Computed values

HSE06 with spin–orbit coupling predicts that holes in Ti2Sn3O10 (space group Cmm2) has a 600 K Seebeck coefficient when doped to 1e+18 carriers per cubic centimeter of 644 uV/K, a 600 K Seebeck coefficient when doped to 1e+19 carriers per cubic centimeter of 446 uV/K, a 600 K Seebeck coefficient when doped to 1e+20 carriers per cubic centimeter of 250 uV/K and a 600 K Seebeck coefficient when doped to 1e+21 carriers per cubic centimeter of 90 uV/K.

HSE06 with spin–orbit coupling gives holes in the valence band of hexagonal Sc2O2Se (space group P63/mmc) a 600 K Seebeck coefficient when doped to 1e+18 carriers per cubic centimeter of 557 uV/K, a 600 K Seebeck coefficient when doped to 1e+19 carriers per cubic centimeter of 361 uV/K, a 600 K Seebeck coefficient when doped to 1e+20 carriers per cubic centimeter of 178 uV/K and a 600 K Seebeck coefficient when doped to 1e+21 carriers per cubic centimeter of 70 uV/K.

r²SCAN with spin–orbit coupling predicts that holes in the valence band of rhombohedral Sn2O3 (tin sesquioxide) (space group R-3) has a 600 K Seebeck coefficient when doped to 1e+18 carriers per cubic centimeter of 543 uV/K, a 600 K Seebeck coefficient when doped to 1e+19 carriers per cubic centimeter of 346 uV/K, a 600 K Seebeck coefficient when doped to 1e+20 carriers per cubic centimeter of 166 uV/K and a 600 K Seebeck coefficient when doped to 1e+21 carriers per cubic centimeter of 75 uV/K.

r²SCAN with spin–orbit coupling gives mobile electrons in triclinic ZnSnF4 (space group P-1) a 600 K Seebeck coefficient when doped to 1e+18 carriers per cubic centimeter of -541 uV/K, a 600 K Seebeck coefficient when doped to 1e+19 carriers per cubic centimeter of -344 uV/K, a 600 K Seebeck coefficient when doped to 1e+20 carriers per cubic centimeter of -160 uV/K and a 600 K Seebeck coefficient when doped to 1e+21 carriers per cubic centimeter of -63 uV/K.

HSE06 with spin–orbit coupling gives mobile electrons in tetragonal AgCuHgGeS4 (space group I-4) a 600 K Seebeck coefficient when doped to 1e+18 carriers per cubic centimeter of -343 uV/K, a 600 K Seebeck coefficient when doped to 1e+19 carriers per cubic centimeter of -163 uV/K and a 600 K Seebeck coefficient when doped to 1e+20 carriers per cubic centimeter of -55 uV/K.

HSE06 with spin–orbit coupling gives holes in the valence band of orthorhombic Ag5(PO4)F2 (space group Amm2) a 600 K Seebeck coefficient when doped to 1e+18 carriers per cubic centimeter of 731 uV/K, a 600 K Seebeck coefficient when doped to 1e+19 carriers per cubic centimeter of 532 uV/K, a 600 K Seebeck coefficient when doped to 1e+20 carriers per cubic centimeter of 334 uV/K and a 600 K Seebeck coefficient when doped to 1e+21 carriers per cubic centimeter of 139 uV/K.

HSE06 with spin–orbit coupling predicts that electrons in ilmenite-type LiAsO3 (space group R-3) has a 600 K Seebeck coefficient when doped to 1e+18 carriers per cubic centimeter of -506 uV/K, a 600 K Seebeck coefficient when doped to 1e+19 carriers per cubic centimeter of -310 uV/K and a 600 K Seebeck coefficient when doped to 1e+20 carriers per cubic centimeter of -134 uV/K.

r²SCAN with spin–orbit coupling predicts that electrons in CdBeSe2 (space group Cm) has a 600 K Seebeck coefficient when doped to 1e+18 carriers per cubic centimeter of -368 uV/K, a 600 K Seebeck coefficient when doped to 1e+19 carriers per cubic centimeter of -183 uV/K and a 600 K Seebeck coefficient when doped to 1e+20 carriers per cubic centimeter of -59 uV/K.

r²SCAN with spin–orbit coupling predicts that electrons in Lu3ScO6 (space group R-3) has a 600 K Seebeck coefficient when doped to 1e+18 carriers per cubic centimeter of -492 uV/K, a 600 K Seebeck coefficient when doped to 1e+19 carriers per cubic centimeter of -296 uV/K, a 600 K Seebeck coefficient when doped to 1e+20 carriers per cubic centimeter of -122 uV/K and a 600 K Seebeck coefficient when doped to 1e+21 carriers per cubic centimeter of -18 uV/K.

r²SCAN with spin–orbit coupling gives holes in the valence band of monoclinic ZnGa2Se2S2 (space group C2) a 600 K Seebeck coefficient when doped to 1e+18 carriers per cubic centimeter of 650 uV/K, a 600 K Seebeck coefficient when doped to 1e+19 carriers per cubic centimeter of 454 uV/K, a 600 K Seebeck coefficient when doped to 1e+20 carriers per cubic centimeter of 271 uV/K and a 600 K Seebeck coefficient when doped to 1e+21 carriers per cubic centimeter of 135 uV/K.

r²SCAN with spin–orbit coupling gives mobile electrons in hexagonal TmAuGe (space group P63mc) (remark: The undoped crystal's own electrons and holes change the coefficient by 10 μV/K or more up to 10²¹ per cm³ at 300 K, up to 10²¹ at 600 K and up to 10²¹ at 900 K, and the second set's often at heavier doping and lower temperature too. Those values hang on the overlap, and on giving electrons and holes the same relaxation time. r2SCAN can close a real gap) a 600 K Seebeck coefficient when doped to 1e+18 carriers per cubic centimeter of -39 uV/K, a 600 K Seebeck coefficient when doped to 1e+19 carriers per cubic centimeter of -40 uV/K, a 600 K Seebeck coefficient when doped to 1e+20 carriers per cubic centimeter of -54 uV/K and a 600 K Seebeck coefficient when doped to 1e+21 carriers per cubic centimeter of -93 uV/K.

HSE06 with spin–orbit coupling gives holes in the valence band of tetragonal AuGaSe2 (space group P42/m) a 600 K Seebeck coefficient when doped to 1e+18 carriers per cubic centimeter of 603 uV/K, a 600 K Seebeck coefficient when doped to 1e+19 carriers per cubic centimeter of 406 uV/K, a 600 K Seebeck coefficient when doped to 1e+20 carriers per cubic centimeter of 217 uV/K and a 600 K Seebeck coefficient when doped to 1e+21 carriers per cubic centimeter of 75 uV/K.

r²SCAN with spin–orbit coupling predicts that mobile electrons in tetragonal BiAl2S4 (space group P4/nnc) has a 600 K Seebeck coefficient when doped to 1e+18 carriers per cubic centimeter of -682 uV/K, a 600 K Seebeck coefficient when doped to 1e+19 carriers per cubic centimeter of -484 uV/K, a 600 K Seebeck coefficient when doped to 1e+20 carriers per cubic centimeter of -285 uV/K and a 600 K Seebeck coefficient when doped to 1e+21 carriers per cubic centimeter of -79 uV/K.

r²SCAN with spin–orbit coupling predicts that holes in the valence band of trigonal lithium hexafluorozirconate (remark: The holes are so heavy that they may hop rather than move in bands, which the calculation assumes) has a 600 K Seebeck coefficient when doped to 1e+18 carriers per cubic centimeter of 957 uV/K, a 600 K Seebeck coefficient when doped to 1e+19 carriers per cubic centimeter of 759 uV/K, a 600 K Seebeck coefficient when doped to 1e+20 carriers per cubic centimeter of 561 uV/K and a 600 K Seebeck coefficient when doped to 1e+21 carriers per cubic centimeter of 363 uV/K.

HSE06 with spin–orbit coupling gives electrons in CdZnS2 (space group I-42d) a 600 K Seebeck coefficient when doped to 1e+18 carriers per cubic centimeter of -370 uV/K, a 600 K Seebeck coefficient when doped to 1e+19 carriers per cubic centimeter of -184 uV/K and a 600 K Seebeck coefficient when doped to 1e+20 carriers per cubic centimeter of -58 uV/K.

r²SCAN with spin–orbit coupling gives mobile electrons in rhombohedral CaHf(BO3)2 (space group R-3) a 600 K Seebeck coefficient when doped to 1e+18 carriers per cubic centimeter of -743 uV/K, a 600 K Seebeck coefficient when doped to 1e+19 carriers per cubic centimeter of -545 uV/K, a 600 K Seebeck coefficient when doped to 1e+20 carriers per cubic centimeter of -348 uV/K and a 600 K Seebeck coefficient when doped to 1e+21 carriers per cubic centimeter of -159 uV/K.

r²SCAN with spin–orbit coupling predicts that mobile electrons in cubic Sr2NF (strontium nitride fluoride) (space group Fd-3m) has a 600 K Seebeck coefficient when doped to 1e+18 carriers per cubic centimeter of -470 uV/K, a 600 K Seebeck coefficient when doped to 1e+19 carriers per cubic centimeter of -275 uV/K and a 600 K Seebeck coefficient when doped to 1e+20 carriers per cubic centimeter of -111 uV/K.

r²SCAN with spin–orbit coupling gives holes in Ca(AsF6)2 (space group P-4m2) (remark: The holes are so heavy that they may hop rather than move in bands, which the calculation assumes) a 600 K Seebeck coefficient when doped to 1e+18 carriers per cubic centimeter of 845 uV/K, a 600 K Seebeck coefficient when doped to 1e+19 carriers per cubic centimeter of 647 uV/K, a 600 K Seebeck coefficient when doped to 1e+20 carriers per cubic centimeter of 448 uV/K and a 600 K Seebeck coefficient when doped to 1e+21 carriers per cubic centimeter of 252 uV/K.

r²SCAN with spin–orbit coupling predicts that holes in the valence band of cubic ordered ZnTe0.25Se0.75 (space group P-43m) has a 600 K Seebeck coefficient when doped to 1e+18 carriers per cubic centimeter of 584 uV/K, a 600 K Seebeck coefficient when doped to 1e+19 carriers per cubic centimeter of 387 uV/K, a 600 K Seebeck coefficient when doped to 1e+20 carriers per cubic centimeter of 202 uV/K and a 600 K Seebeck coefficient when doped to 1e+21 carriers per cubic centimeter of 78 uV/K.

HSE06 with spin–orbit coupling gives mobile electrons in hexagonal YScO3 (yttrium scandate) (space group P63cm) a 600 K Seebeck coefficient when doped to 1e+18 carriers per cubic centimeter of -697 uV/K, a 600 K Seebeck coefficient when doped to 1e+19 carriers per cubic centimeter of -498 uV/K, a 600 K Seebeck coefficient when doped to 1e+20 carriers per cubic centimeter of -300 uV/K and a 600 K Seebeck coefficient when doped to 1e+21 carriers per cubic centimeter of -108 uV/K.

r²SCAN with spin–orbit coupling predicts that holes in Cu2ZrTeSeS (space group C2/m) (remark: The undoped crystal's own electrons and holes change the coefficient by 10 μV/K or more up to 10¹⁹ per cm³ at 600 K and up to 10¹⁹ at 900 K, and the second set's often at heavier doping and lower temperature too. Those values hang on the gap, and on giving electrons and holes the same relaxation time. r2SCAN usually makes a gap too narrow. HSE06 gives these bands a gap of 0.70 eV) has a 600 K Seebeck coefficient when doped to 1e+18 carriers per cubic centimeter of 202 uV/K, a 600 K Seebeck coefficient when doped to 1e+19 carriers per cubic centimeter of 273 uV/K and a 600 K Seebeck coefficient when doped to 1e+20 carriers per cubic centimeter of 116 uV/K.

r²SCAN with spin–orbit coupling predicts that holes in the valence band of monoclinic PbO2 (lead(IV) oxide) (space group C2/m) (remark: The undoped crystal's own electrons and holes change the coefficient by 10 μV/K or more up to 10¹⁹ per cm³ at 300 K, up to 10²⁰ at 600 K and up to 10²¹ at 900 K, and the second set's often at heavier doping and lower temperature too. Those values, of which some even have their sign reversed, hang on the gap, and on giving electrons and holes the same relaxation time. r2SCAN usually makes a gap too narrow. HSE06 gives these bands a gap of 0.77 eV) has a 600 K Seebeck coefficient when doped to 1e+18 carriers per cubic centimeter of -110 uV/K, a 600 K Seebeck coefficient when doped to 1e+19 carriers per cubic centimeter of -100 uV/K, a 600 K Seebeck coefficient when doped to 1e+20 carriers per cubic centimeter of 94 uV/K and a 600 K Seebeck coefficient when doped to 1e+21 carriers per cubic centimeter of 199 uV/K.

r²SCAN with spin–orbit coupling predicts that holes in the valence band of cubic ordered InAs0.25P0.75 (space group P-43m) (remark: The undoped crystal's own electrons and holes change the coefficient by 10 μV/K or more up to 10¹⁸ per cm³ at 900 K, and the second set's often at heavier doping and lower temperature too. Those values hang on the gap, and on giving electrons and holes the same relaxation time. r2SCAN usually makes a gap too narrow. HSE06 gives these bands a gap of 1.10 eV) has a 600 K Seebeck coefficient when doped to 1e+18 carriers per cubic centimeter of 604 uV/K, a 600 K Seebeck coefficient when doped to 1e+19 carriers per cubic centimeter of 408 uV/K, a 600 K Seebeck coefficient when doped to 1e+20 carriers per cubic centimeter of 225 uV/K and a 600 K Seebeck coefficient when doped to 1e+21 carriers per cubic centimeter of 86 uV/K.

r²SCAN with spin–orbit coupling predicts that mobile electrons in orthorhombic Cs2TeOF4 (space group Cmcm) has a 600 K Seebeck coefficient when doped to 1e+18 carriers per cubic centimeter of -758 uV/K, a 600 K Seebeck coefficient when doped to 1e+19 carriers per cubic centimeter of -560 uV/K, a 600 K Seebeck coefficient when doped to 1e+20 carriers per cubic centimeter of -362 uV/K and a 600 K Seebeck coefficient when doped to 1e+21 carriers per cubic centimeter of -165 uV/K.

r²SCAN with spin–orbit coupling gives mobile electrons in trigonal YScTeO6 (space group P-31c) a 600 K Seebeck coefficient when doped to 1e+18 carriers per cubic centimeter of -743 uV/K, a 600 K Seebeck coefficient when doped to 1e+19 carriers per cubic centimeter of -545 uV/K, a 600 K Seebeck coefficient when doped to 1e+20 carriers per cubic centimeter of -348 uV/K and a 600 K Seebeck coefficient when doped to 1e+21 carriers per cubic centimeter of -161 uV/K.

r²SCAN with spin–orbit coupling predicts that holes in Sr2OTe (space group P4/nmm) has a 600 K Seebeck coefficient when doped to 1e+18 carriers per cubic centimeter of 640 uV/K, a 600 K Seebeck coefficient when doped to 1e+19 carriers per cubic centimeter of 443 uV/K, a 600 K Seebeck coefficient when doped to 1e+20 carriers per cubic centimeter of 253 uV/K and a 600 K Seebeck coefficient when doped to 1e+21 carriers per cubic centimeter of 96 uV/K.

r²SCAN with spin–orbit coupling gives holes in the valence band of monoclinic YTiO3F (space group C2/m) a 600 K Seebeck coefficient when doped to 1e+18 carriers per cubic centimeter of 833 uV/K, a 600 K Seebeck coefficient when doped to 1e+19 carriers per cubic centimeter of 635 uV/K, a 600 K Seebeck coefficient when doped to 1e+20 carriers per cubic centimeter of 436 uV/K and a 600 K Seebeck coefficient when doped to 1e+21 carriers per cubic centimeter of 239 uV/K.

HSE06 with spin–orbit coupling gives holes in the valence band of trigonal Na14Cd2O9 (space group P-3) (remark: The holes are so heavy that they may hop rather than move in bands, which the calculation assumes) a 600 K Seebeck coefficient when doped to 1e+18 carriers per cubic centimeter of 902 uV/K, a 600 K Seebeck coefficient when doped to 1e+19 carriers per cubic centimeter of 704 uV/K, a 600 K Seebeck coefficient when doped to 1e+20 carriers per cubic centimeter of 505 uV/K and a 600 K Seebeck coefficient when doped to 1e+21 carriers per cubic centimeter of 308 uV/K.

r²SCAN with spin–orbit coupling gives electrons in Ga2O3 (space group Pbcn) a 600 K Seebeck coefficient when doped to 1e+18 carriers per cubic centimeter of -400 uV/K, a 600 K Seebeck coefficient when doped to 1e+19 carriers per cubic centimeter of -210 uV/K and a 600 K Seebeck coefficient when doped to 1e+20 carriers per cubic centimeter of -69 uV/K.

r²SCAN with spin–orbit coupling gives electrons in AsSe2 (space group C2) (remark: The undoped crystal's own electrons and holes change the coefficient by 10 μV/K or more up to 10¹⁸ per cm³ at 900 K, and the second set's often at heavier doping and lower temperature too. Those values hang on the gap, and on giving electrons and holes the same relaxation time. r2SCAN usually makes a gap too narrow. HSE06 gives these bands a gap of 1.72 eV) a 600 K Seebeck coefficient when doped to 1e+18 carriers per cubic centimeter of -661 uV/K, a 600 K Seebeck coefficient when doped to 1e+19 carriers per cubic centimeter of -463 uV/K, a 600 K Seebeck coefficient when doped to 1e+20 carriers per cubic centimeter of -269 uV/K and a 600 K Seebeck coefficient when doped to 1e+21 carriers per cubic centimeter of -104 uV/K.

HSE06 with spin–orbit coupling predicts that holes in the valence band of monoclinic BiScO4 (space group P2/c) has a 600 K Seebeck coefficient when doped to 1e+18 carriers per cubic centimeter of 818 uV/K, a 600 K Seebeck coefficient when doped to 1e+19 carriers per cubic centimeter of 619 uV/K, a 600 K Seebeck coefficient when doped to 1e+20 carriers per cubic centimeter of 421 uV/K and a 600 K Seebeck coefficient when doped to 1e+21 carriers per cubic centimeter of 228 uV/K.

HSE06 with spin–orbit coupling gives mobile electrons in β-molybdenum disilicide a 600 K Seebeck coefficient when doped to 1e+18 carriers per cubic centimeter of -422 uV/K, a 600 K Seebeck coefficient when doped to 1e+19 carriers per cubic centimeter of -375 uV/K, a 600 K Seebeck coefficient when doped to 1e+20 carriers per cubic centimeter of -191 uV/K and a 600 K Seebeck coefficient when doped to 1e+21 carriers per cubic centimeter of -78 uV/K.